Computed values

Crystal  Space group  Theory  Density of states at the Fermi level [per eV per atom]
FeNi4Rh  P6/mmm, No. 191  r²SCAN  0.64
PaTe2Br2  C2/m  r2SCAN+rVV10  0.39
Ru2ZnP  Cmcm, No. 63  r²SCAN  0.44
AuZnGe  F-43m, No. 216  r²SCAN  0.27
Rh2In3  Immm  r²SCAN  0.38
Ca2PtZn3  P63/mmc  r²SCAN  0.48
Zr2Fe3Ru  P6_3/mmc, No. 194  r²SCAN  0.58
CaSc4Te6  Cmcm, No. 63  r2SCAN+rVV10  0.46
Y2ZnSi2  P4/mbm, No. 127  r²SCAN  0.27
Ba2Au4InSi3  P-4m2  r²SCAN  0.42
IrCu8  I4/mmm, No. 139  r²SCAN  0.41
Nb6Sn5  Immm, No. 71  r²SCAN  0.50
Li3MnZr2Se6  C2/m, No. 12  r²SCAN  0.26
Ga4BiAs3  Amm2, No. 38  r2SCAN+rVV10  0.010
LaMg7Cu5  Imm2  r²SCAN  0.49
La2ScZrAs4  P2/m  r²SCAN  0.25